DFT results

crystal	symmetry	theory	C$_V$(298 K) from r2SCAN harmonic phonons [J/(mol K)]
Hf$_2$CN	R$\bar{3}$m	r²SCAN, harmonic, at constant volume	77.2
Gd$_3$AlO	Pm$\bar{3}$m	r²SCAN, harmonic, at constant volume	115.5
Hf$_2$MoSi$_2$	P4/mbm	r²SCAN, harmonic, at constant volume	110.0
TiRhPt6BeSi	I4mm	r²SCAN, harmonic, at constant volume	228
HgSb2	P-3m1	r²SCAN, harmonic, at constant volume	73.8
Sc$_8$Sb$_4$S$_3$	C2/m	r²SCAN, harmonic, at constant volume	351
CdIn$_2$GeN$_4$	Pmn2$_1$	r²SCAN, harmonic, at constant volume	151.2
Mg2Pt3O8	P63mc	r²SCAN, harmonic, at constant volume	233
LiN$_2$	R$\bar{3}$m	r²SCAN, harmonic, at constant volume	54.9
ZrMoBN	Cmcm	r²SCAN, harmonic, at constant volume	74.0
Ti3AuN	Pm-3m	r²SCAN, harmonic, at constant volume	105.0
YScSi$_2$O$_7$	P2/c	r²SCAN, harmonic, at constant volume	185